r2SCAN run on Ca2ZnAl3 in Cm, no. 8 finished: worst-axis resistivity scaling figure of merit ρ_0 × λ = 25.7 ×10⁻¹⁶ Ω m²
r2SCAN+rVV10 run on Te8S in C2, no. 5, temperature: 300 finished: c-axis κ_lat at 300 K from first-principles Boltzmann transport (r²SCAN) = 1.52 W/(m·K)
r2SCAN+rVV10 and r2SCAN run on ordered InSb0.5P0.5 in I-42d, no. 122 (remark: signs depend on the cell's orientation) finished: piezoelectric coefficient d14 = 1.8 pC/N, piezoelectric coefficient d36 = 2.6 pC/N
HSE06 run on BaCaSr4In2O2 in I4/mmm, no. 139, +3.38% shear strain between [001] and [100] finished: lowest optical phonon frequency at Γ (imaginary shown as negative) = 20.45 cm^-1
r2SCAN run on LaVOS2 in C2/m, no. 12 finished: B = 109 GPa
r2SCAN+U+rVV10 run on Cu2CdTe3O8Cl2 in P2/c finished: Te 5p orbital occupancy per atom = 1.9, barycentre of the filled part of the Te 5p band referenced to the valence band edge E_v = -4.31 eV, Cl 3p orbital occupancy per atom = 5.6, barycentre of the filled part of the Cl 3p band referenced to the valence band edge E_v = -1.70 eV, O 2p orbital occupancy per atom = 5.0, barycentre of the filled part of the O 2p band referenced to the valence band edge E_v = -3.00 eV
r2SCAN+rVV10 run on BaAg2GeSeS3 in Cm, no. 8 finished: E_hull = 5 meV atom⁻¹, energy of cohesion = 3.97 eV per atom, D_calc = 5.20 g cm⁻³
r2SCAN+rVV10 shifted to the HSE06 gap run on KCeSiS4 in P21/m finished: absorption threshold for vertical transitions at α = 1 μm⁻¹ = 3.29 eV, calculated energy difference ΔE (absorption onset minus band gap) = 0.00 eV, absorption threshold for vertical transitions at α = 10 μm⁻¹ = 5.64 eV, α at 589 nm (direct transitions only) = 0.00 per μm, maximum theoretical PV efficiency for a 0.5-micrometer-thick absorber (direct absorption only) = 1.5 %
r2SCAN run on HfNb2Si in Cmcm, no. 63 finished: cell volume per atom = 18.1 Å³ per atom
r2SCAN+rVV10 with HSE06 band edges run on I4/mmm TiAl3(112) on Cmcm CaPtO3(110), fit 2 (remark: this method failed a lab check: a barrier's change between two metals on one substrate) finished: n-type Schottky barrier height = 2.13 eV, p-type Schottky barrier height = 0.982 eV
HSE06 run on K2YAcTe4 in P2/m, no. 10 finished: calculated VBM–CBM gap = 2.19 eV
r2SCAN+U run on NiFeO(PO4) in Pnma finished: mean onsite force constant of the nickel atoms = 194 N/m, mean onsite force constant of the iron atoms = 273 N/m, mean onsite force constant of the phosphorus atoms = 997 N/m, mean onsite force constant of the oxygen atoms = 324 N/m
r2SCAN run on La5Cu4P4O4Cl2 in I4/mmm, no. 139 finished: copper electric field gradient (V_zz) = -4.85 ×10²¹ V/m², electric field gradient asymmetry η at the copper nucleus = 0.47, magnitude of e²qQ/h at the Cu site = 25.8 MHz, maximum copper nuclear quadrupole resonance (NQR) frequency = 13.4 MHz, oxygen electric field gradient (V_zz) = 0.65 ×10²¹ V/m², electric field gradient asymmetry η at the oxygen nucleus = 0.43
r2SCAN run on Ta2Al4C5(0001) surface in R-3m, no. 166 finished: surface energy per unit area = 1.14 J/m2
MACE-MPA-0 (machine-learned potential) run on AuCuGa in P3m1, no. 156 finished: lowest optical phonon frequency at Γ (imaginary shown as negative) = 44.97 cm^-1
r2SCAN run on Zr3Au2Zn7 in R-3m, no. 166 finished: plasma frequency = 3.76 eV, Fermi velocity v_F (rms) = 4.21 ×10⁵ m/s, λ × ρ_0 = 15.6 ×10⁻¹⁶ Ω m², minimum plasma energy ħω_p = 3.63 eV, maximum plasma frequency = 4.01 eV, ρ × λ (best axis) = 13.8 ×10⁻¹⁶ Ω m²
r2SCAN run on Rb2KCdH5 in I4/mcm, no. 140 finished: H 1s orbital occupancy per atom = 1.6, barycentre of the filled part of the H 1s band referenced to the valence band edge E_v = -1.48 eV
r2SCAN run on stannite Cu2ZnGeSe4 in I-42m, no. 121, inner-shell 2p electrons of Zn atoms, reference: zinc, in space group 194 finished: E_B referred to the valence-band maximum (VBM) = 1021.96 eV, shift in binding energy = 0.16 eV, initial-state core-level shift = -0.58 eV, BE shift due to core-hole screening = 0.74 eV
r2SCAN+rVV10 shifted to the HSE06 gap run on C11H15N5O6 in P21, no. 4 finished: index of refraction at 40° to the a-axis for a wavelength of 589 nm = 1.65, index of refraction along b at a wavelength of 589 nm = 1.81, principal index of refraction at λ = 589 nm with vibration direction 45° from c = 2.31
HSEsol run on Al2SnO4 in Ama2, no. 40 finished: net spin moment = 0.00 Bohr magnetons per atom
r2SCAN+rVV10 run on BaGa4(112) surface in I4/mmm, no. 139 finished: surface energy per unit area = 0.87 J/m2
r2SCAN+U run on ThU8O18 in P-1, no. 2 finished: Th 6d orbital occupancy per atom = 1.3, barycentre of the filled part of the Th 6d band referenced to the valence band edge E_v = -5.10 eV, Th 5f orbital occupancy per atom = 0.6, barycentre of the filled part of the Th 5f band referenced to the valence band edge E_v = -3.77 eV, U 6d orbital occupancy per atom = 1.4, barycentre of the filled part of the U 6d band referenced to the valence band edge E_v = -5.10 eV
r2SCAN run on ScPtB4 in Pbam, no. 55 finished: optical absorption per unit volume of a small spherical particle in water between 400 and 700 nm = 13 μm²/μm³, optical absorption per unit volume of a small spherical particle in water between 700 and 1350 nm = 7.3 μm²/μm³
N12 run on MgRh5 in P-62m, no. 189, +1% biaxial strain in the (0001) plane finished: cell volume per atom = 14.2 Å³ per atom
r2SCAN run on VW in Cmmm, no. 65 finished: optical absorption per unit volume of a small spherical particle in water between 400 and 700 nm = 12 μm²/μm³, optical absorption per unit volume of a small spherical particle in water between 700 and 1350 nm = 4.6 μm²/μm³
HSE06 run on ZrMoWO8 in Cm, no. 8, +1.5% uniaxial strain along [010], other dimensions held finished: electron effective mass m* = 0.83 m_0
r2SCAN run on Sr2Pd4BiSb3 in P-4m2, no. 115 finished: imaginary dielectric function ε_2 (interband only) at 0.5 eV = 112, imaginary dielectric function ε_2 (interband only) at 0.75 eV = 43, imaginary dielectric function ε_2 (interband only) at 1 eV = 27, imaginary dielectric function ε_2 (interband only) at 1.25 eV = 25, imaginary dielectric function ε_2 (interband only) at 1.5 eV = 15, imaginary dielectric function ε_2 (interband only) at 2 eV = 6.6
r2SCAN run on Cu2CdGeSe2S2 in Fmm2 finished: average electronic permittivity ε_el = 9.60
PBEsol run on Si2S3O in C2, no. 5, +3% biaxial strain in the (010) plane finished: strain energy E_s = 8.879 meV atom⁻¹, average of the two in-plane principal stresses (tension taken as positive) = 2.246 GPa
r2SCAN-L run on Cu2ZnCdV2O8 in C2/m, no. 12 (remark: doubtful) finished: electron effective mass m* = 6.17 m_0
r2SCAN+SOC run on KCd(OCN)3 in Pnma, no. 62 finished: valence-band spin splitting = 0.00 meV, spin-splitting parameter α of the valence band = 0.00 eV Å, conduction-band spin splitting = 0.00 meV, SOC-induced spin-splitting parameter α (conduction band) = 0.00 eV Å
r2SCAN run on Ru2Sb2O7 in Fd-3m, no. 227 finished: O 2p orbital occupancy per atom = 4.9, barycentre of the filled part of the O 2p band referenced to the valence band edge E_v = -4.97 eV